Computed values

r2SCAN predicts that C₆Li (P6/mmm, hexagonal) has a resistivity at 300 K of a square wire 8 nm wide in r2SCAN of 11.0 μΩ cm.